Simulation summary

## chalcopyrite-ordered In0.5Ga0.5As
r²SCAN+rVV10 results
dω_max/dP: 6.2 cm-1/GPa
mode Grüneisen parameter γ(ω_max): 1.59
minimum phonon Gruneisen parameter with a low-frequency cutoff of 50 cm-1: -1.6
bulk modulus of elasticity: 67 GPa